In0.0625Al0.6875Ga0.25Sb/MgSe0.375Te0.625 on GaSb(110)
functional: HSE06 + spin-orbit coupling
hole barrier from the first layer into the second: 1.555 eV
calculated first layer's gap: 1.265 eV
calculated second layer's gap: 2.804 eV

junction between β-Al1.25In0.25Ga0.5O3 and β-Ga2O3 on β-Ga2O3(010)
functional: a dielectric-dependent hybrid + spin-orbit coupling
remark: this method failed a lab check: barrier for holes
hole barrier from the first layer into the second: -0.127 eV

Al0.875Ga0.125N/AlN on AlN(0001)
functional: HSE06 + spin-orbit coupling
remark: this method failed a lab check: barrier for holes
hole barrier from the first layer into the second: 0.0379 eV

junction between strontium titanate and BiAl0.25Sc0.75O3 on SrTiO3(001)
functional: a dielectric-dependent hybrid + spin-orbit coupling
hole barrier from the first layer into the second: -0.722 eV
calculated first layer's gap: 3.447 eV
calculated second layer's gap: 3.411 eV

junction between GaAsP (P fraction 0.125) and In0.125Al0.75Ga0.125P0.8125Sb0.1875 on GaAs(001)
functional: HSE06 + spin-orbit coupling
hole barrier from the first layer into the second: 0.385 eV
calculated first layer's gap: 1.40 eV
calculated second layer's gap: 1.71 eV

junction between CdSTe (Te fraction 0.25) and In0.5Al0.1875Ga0.3125As on InP(110)
functional: HSE06 + spin-orbit coupling
hole barrier from the first layer into the second: -0.576 eV
calculated first layer's gap: 1.38 eV
calculated second layer's gap: 0.921 eV